MgNi4Sb (C2/m) / PBEsol+DMFT / Sommerfeld coefficient: 13.170 mJ/(mol K²)
Ba2RuZnO6 (Fm-3m) / PBEsol+DMFT (remark: not the ground state) / Sommerfeld coefficient: 49.23 mJ/(mol K²)